Computed values

r²SCAN predicts that tetragonal ScZr2Cu2 [P4/mbm, #127] has an electric field gradient V_zz at Sc of 2.03 ×10²¹ V/m², a η_Q(Sc) of 0.00, an absolute value of eQV_zz/h at the scandium nucleus of 10.8 MHz, a highest nuclear quadrupole resonance frequency of scandium of 2.31 MHz, an electric field gradient V_zz at Zr of 3.81 ×10²¹ V/m² and a η_Q(Zr) of 0.12. r²SCAN gives orthorhombic Zr6WRh5 [Immm, #71] an occupation n_4d per Zr atom of 2.9, a normalized first moment of the occupied Zr 4d projected density of states about E_F of -2.84 eV, an occupation n_5d per W atom of 5.2, a normalized first moment of the occupied W 5d projected density of states about E_F of -1.82 eV, an occupation n_4d per Rh atom of 8.3 and a normalized first moment of the occupied Rh 4d projected density of states about E_F of -3.21 eV. CAM-B3LYP predicts that Rb2AuF [Cmcm] (remark: without LO-TO splitting) has a highest optical phonon frequency at Γ of 239 1/cm. r²SCAN predicts that tetragonal PtHg2 [P4/mmm, #123] has a stiffness coefficient c11 of 154 GPa, a stiffness coefficient c12 of 42.9 GPa, a stiffness coefficient c13 of 82.2 GPa, a stiffness coefficient c33 of 207 GPa, a stiffness coefficient c44 of 29.1 GPa and a stiffness coefficient c66 of 9.8 GPa. r2SCAN+U gives gamma-FeO2H [Cmcm, #63] a density of 4.19 g/cm3 and a signed distance to the hull of all other phases (positive above) of 60 meV/atom. In the lab, it shows a density of 4 g/cm³ (lepidocrocite, specific gravity). HISS gives rhombohedral In4GaAsSb4 [R3m, #160] (under 6 GPa pressure) (remark: doubtful) a calculated E_g^dir of 0.539 eV. r²SCAN predicts that cubic OsSe2 [Pa-3, #205] has a density of 10.84 g/cm3, a signed distance to the hull of all other phases (positive above) of -108 meV/atom and a cohesive energy E_c of 4.66 eV atom⁻¹. In the lab, OsSe2 (Pa-3) shows a cohesive energy of 4.42 eV per atom (heats of formation). PBEsol+SOC predicts that NaTmS2 [R-3m] has an electronic DOS in a window of about ±0.4 eV centered on the Fermi energy of 1.556 states/eV per atom, a max. atomic spin moment m_s of 1.488 μ_B and a highest atom-resolved orbital moment m_L in absolute value of 2.557 μ_B. SevenNet-l3i5 (machine-learned potential) gives tetragonal MgSc2Sn2 [P4/mbm, #127] a G_H of 27.37 GPa, a VRH-averaged elastic modulus E of 71.19 GPa, a stiffness matrix element C11 of 88.68 GPa, a stiffness matrix element C12 of 45.07 GPa, a stiffness matrix element C13 of 45.27 GPa and a stiffness matrix element C33 of 86.04 GPa. r²SCAN predicts that Na2TcH9 [P-62m] has a mean atomic volume of 9.1 Å3/atom. r²SCAN predicts that cubic Ba2MgTeO6 [Fm-3m, #225] has a √⟨u²⟩ per Cartesian component for Ba at 298 K of 0.070 angstrom, a √⟨u²⟩ per Cartesian component for Mg at 298 K of 0.077 angstrom, a √⟨u²⟩ per Cartesian component for Te at 298 K of 0.051 angstrom and a √⟨u²⟩ per Cartesian component for O at 298 K of 0.081 angstrom. r2SCAN shifted to the HSE06 gap predicts that tetragonal FrK2PdF5 [P4/mbm, #127] has a static index of refraction (electronic only) of 1.56, a clamped-ion dielectric permittivity ε(∞) of 2.45, a n at 589 nm of 1.58, a zero-frequency electronic birefringence Δn(0) of 0.022, a 589 nm birefringence of 0.024 and a V-number of 59. r²SCAN predicts that orthorhombic TaPtGe [Pnma, #62] has a bare Drude plasma energy of 2.96 eV, a lowest principal unscreened plasma frequency of 2.59 eV, a lowest plasmon frequency of 21.55 eV, a solar absorptivity of the opaque material of 49 %, a visible light transmittance of a 10 nm film of 25 % and a width of the energy range where the principal components of Re ε differ in sign of 0.00 eV. a dielectric-dependent hybrid with spin–orbit coupling gives Ba0.5Ca0.5SnO3/BiGa0.5Lu0.5O3, pseudomorphic on PbZrO3(001) a valence band discontinuity ΔE_v (positive if higher in the first layer) of -1.059 eV, a calculated band gap E_g of the first layer of 3.672 eV and a calculated band gap E_g of the second layer of 3.902 eV. r²SCAN predicts that tetragonal La2Pd4CuSb3 [P-4m2, #115] has an average partial charge on lanthanum by Bader partitioning of 1.62 e, an average partial charge on palladium by Bader partitioning of -0.71 e, an average partial charge on copper by Bader partitioning of 0.01 e and an average partial charge on antimony by Bader partitioning of -0.14 e. r²SCAN predicts that an AgGa electrode on ZrO2 (remark: a learned potential made the glass) has a vacuum work function of the separated metal slab of 4.179 eV and a rigid work of separation of 0.758 J/m2. r2SCAN+rVV10 gives a hexagonal GaN(11-20)/MgAl2O4(111) stack a work of interfacial separation of 2.09 J/m2, a shortest distance across the interface of 1.79 angstrom and a potential step due to the interface dipole of 2.16 eV. r²SCAN predicts that monoclinic Sc8FeAl2 [C2/m, #12] has a ρλ along the worst axis of 50.6 ×10⁻¹⁶ Ω m² and a spin polarization of the current of 40 %. r²SCAN predicts that rhombohedral CoCu [R-3m, #166] has a NN Co–Co separation of 2.41 angstrom and a NN Cu–Cu separation of 2.49 angstrom. PET-OMat-S (machine-learned potential) gives rhombohedral Pb3HgSnS5 [R3m, #160] an E_f of -0.40 eV atom⁻¹. HSE predicts that orthorhombic AgSn2Te3 [Immm, #71] (uniaxial strain ε = +2% along [010]) has an electronic DOS in a window of about ±0.2 eV centered on the Fermi energy of 0.349 states/eV per atom, an elastic strain energy of 2.794 meV/atom and a uniaxial tensile stress (negative in compression) of 1.578 GPa. TASK gives a neutral uranium vacancy defect in β-UNiO4 (24-atom supercell) (remark: doubtful: the moment doesn't fit the electron count, so bands are partly filled on this k-mesh) a calculated energy of the lowest unoccupied state relative to the highest occupied state of 0.000 eV. r²SCAN gives trigonal Y3Ag2Au [P-3m1, #164] a CIELAB lightness L* of 70, an a* coordinate in CIELAB color space of 7, a yellowness (b*) of 12 and a chroma C* of 14. r²SCAN gives tetragonal Sc2NiGa8 [P4/mmm, #123] a mean atomic volume of 16.3 Å3/atom. r²SCAN gives monoclinic La2Zr3Si4 [P2_1/c, #14] a magnetization M of 0.06 μ_B/atom. r²SCAN predicts that a neutral gallium vacancy defect in monoclinic MgGaAlO4 [C2/m, #12] (relative to the pure elements, supercell of 42 atoms) has an energy of formation of 8.90 eV. r²SCAN gives tetragonal ordered Ti0.25Hf0.75 [P4/mmm, #123] an E_f of 0.19 eV atom⁻¹. PET-OMat-S (machine-learned potential) predicts that hexagonal Mg4IrPtSi2 [P-6m2, #187] (remark: without LO-TO splitting) has a highest optical phonon frequency at Γ of 344 1/cm. r2SCAN+rVV10 gives monoclinic K3AuI [P2_1/m, #11] a wavelength of the dip in reflectivity of 730 nm and a reflectance at the dip of 13 %. r2SCAN+rVV10 predicts that a TaO2(100)/tetragonal YSi2(001) stack, fit 2 has a work of interfacial separation of 1.40 J/m2, a shortest distance across the interface of 1.67 angstrom and a contact potential across the interface of 0.407 eV. r²SCAN gives tetragonal BaTiRhP2 [I-4m2, #119] an optical reflectivity R at 450 nm of 38 %, an optical reflectivity R at 550 nm of 42 %, an optical reflectivity R at 633 nm of 32 % and an optical reflectivity R at 650 nm of 32 %. r2SCAN+rVV10 with HSE06 band edges predicts that a nitrogen substitutional on oxygen in tetragonal CdMoTeO6 [P-42_1m, #113] (Wyckoff position 4e at (0.28, 0.78, 0.79)) (remark: further charges may be stable) has a (+3/0) defect level above the top of the valence band of 1.37 eV, a (+3/0) defect level below the bottom of the conduction band of 2.95 eV, a (0/-1) defect level above the top of the valence band of 1.45 eV and a (0/-1) defect level below the bottom of the conduction band of 2.88 eV.